DFT results

r2SCAN meta-GGA run on Mg6Ge2Si [Immm] finished: volume of the conventional unit cell (18 atoms) = 385.4 Å³